DFT results

Calculations on orthorhombic LiMnRhO4 (space group Imma, #74) with r²SCAN yield a cell volume of 286.7 Å³ and a number of formula units Z of 4. Calculations on tetragonal CsTl4I5 (space group I4/m, #87) with r2SCAN+rVV10 yield a cell volume (Z = 2) of 895.0 Å³ and a volume per atom of 44.75 Å³.